Calculated properties

* A15 V₃Ir: LDA (remark: without LO-TO splitting) highest phonon wavenumber at q = 0 (without LO–TO splitting) 337 cm-1
* Heusler HfPd₂Al, under 16 GPa: PBEsol (remark: without LO-TO splitting) highest phonon wavenumber at q = 0 (without LO–TO splitting) 284 cm-1
* Sr₂ZnN₂ [I4/mmm, #139], under 10 GPa: PBEsol (remark: without LO-TO splitting) highest phonon wavenumber at q = 0 (without LO–TO splitting) 713 cm-1
* LuYO₃ [P3m1, #156]: SCAN (remark: without LO-TO splitting) highest phonon wavenumber at q = 0 (without LO–TO splitting) 523 cm-1
* PdCuSn2 [P-3m1]: PET-OMat-S (machine-learned potential) (remark: without LO-TO splitting) highest phonon wavenumber at q = 0 (without LO–TO splitting) 210 cm-1
* Rb2CdF4 [I4/mmm]: r2SCAN (remark: without LO-TO splitting) highest phonon wavenumber at q = 0 (without LO–TO splitting) 430 cm-1
* romarchite (SnO): LDA (remark: without LO-TO splitting) highest phonon wavenumber at q = 0 (without LO–TO splitting) 469 cm-1
* cubic SrF2 [Fm-3m], +1.5% biaxial strain in the (110) plane: PBEsol (remark: without LO-TO splitting) highest phonon wavenumber at q = 0 (without LO–TO splitting) 283 cm-1; vs observed: unstrained SrF2 (fluorite, Fm-3m): highest zone-centre phonon = 383 cm⁻¹ (300 K)